First-principles data

| formula | space group | system | method | remark | result | expt. |
|---|---|---|---|---|---|---|
| Ca5O6Zn | No. 12 | H interstitial defect (H(i)), growth conditions giving the lowest defect formation energy | r2SCAN with HSE06 band edges | - | energy of formation for net charge +1 with the electron chemical potential at the VBM -1.76 eV; energy of formation for net charge 0 with the electron chemical potential at the VBM 2.45 eV; energy of formation for net charge -1 with the electron chemical potential at the VBM 5.71 eV | - |
| Cu7Ga3Li2 | No. 139 | - | anisotropic Eliashberg theory in PBEsol | - | superconducting critical temperature Tc (anisotropic Migdal–Eliashberg) 0.1 K | - |
| BiNaO6Sr3 | No. 167 | - | r2SCAN | - | modulus of rigidity 48.9 GPa; Young's modulus of elasticity 124 GPa; negative ratio of transverse to axial strain 0.26; ρ 5.84 g cm⁻³; bulk modulus B 86.8 GPa; universal anisotropy 0.15 | - |
| CuIr7Th4 | No. 166 | (01-18) slab | r2SCAN | - | surface energy 1.87 J/m² | - |
| Al5As3S3 | Pmm2 | interstitial H | DD-RSH-CAM | - | (+/-) thermodynamic transition level above the valence band edge 1.83 eV; (+/-) thermodynamic transition level below the conduction band edge 0.84 eV | - |
| C3H2N6O2 | No. 19 | - | r2SCAN+rVV10 | - | electron occupation of the 2p subshell per carbon atom 2.4; barycentre of the filled part of the C 2p band referenced to the valence band edge Ev -4.26 eV; electron occupation of the 1s subshell per hydrogen atom 0.6; barycentre of the filled part of the H 1s band referenced to the valence band edge Ev -4.64 eV; electron occupation of the 2p subshell per oxygen atom 4.3; barycentre of the filled part of the O 2p band referenced to the valence band edge Ev -2.26 eV | - |
| Ti6MnSn2 | P-62m | - | r2SCAN | - | logarithmic volume derivative of the magnetic moment 5.51; bulk modulus B 111 GPa | - |
| amorphous Ni60Nb40 | - | - | r2SCAN | a learned potential made the glass | 300 K resistivity by the Kubo-Greenwood (KG) method 142 micro-ohm cm | - |
| AgBa2O6Te | No. 87 | - | r2SCAN shifted to the HSE06 gap | - | ordinary refractive index at 589 nm 2.65; refractive index along the c axis at 589 nm 2.30 | - |
| Pd15SbZn4 | No. 123 | - | r2SCAN | - | colour parameter L* 83; a* coordinate in CIELAB color space -1; colour coordinate b* 1; chroma (C*ab) 1 | - |
| VHf2SSe5 | Cm | - | rev-vdW-DF2 | - | DOS within ~0.2 eV of EF 0.486 states/eV per atom; spin polarization around the Fermi energy 79.00 %; highest spin moment of any atom 1.157 Bohr magnetons | - |
| amorphous Fe56Co20B16Si8 | - | - | r2SCAN | a learned potential made the glass | harmonic vibrational heat capacity per unit mass at 500 K 0.500 J/g·K; harmonic vibrational heat capacity per unit mass at 600 K 0.509 J/g·K | - |
| Bi2MgPtO6 | P21/c | holes | HSE06 + spin-orbit coupling | - | peak thermoelectric power factor per relaxation time at 300 K 9.1 ×10¹⁰ W/(m K² s); peak thermoelectric power factor per relaxation time at 600 K 19 ×10¹⁰ W/(m K² s); peak thermoelectric power factor per relaxation time at 900 K 25 ×10¹⁰ W/(m K² s) | - |
| Ce4Cl4O3 | No. 25 | - | r2SCAN+U shifted to the HSE06 gap | - | refractive index in the long-wavelength limit 2.36; electronic contribution to the dielectric constant 5.55; index of refraction at 589 nm 2.31; long-wavelength birefringence 0.120; birefringence (λ = 589 nm) 0.253; direct absorption onset at α = 1 μm⁻¹ 1.54 eV | - |
| CsGeS5Ta | No. 2 | - | r2SCAN+rVV10 | - | modulus of rigidity 13.8 GPa; Young's modulus of elasticity 34.5 GPa; negative ratio of transverse to axial strain 0.25; ρ 4.38 g cm⁻³; bulk modulus B 18.2 GPa; universal anisotropy 4.1 | density = 4.363 g/cm³ (triclinic, calculated from X-ray cell) |
| Fe5Ni | No. 164 | - | r2SCAN | - | magnetic moment 2.42 Bohr magnetons per atom | - |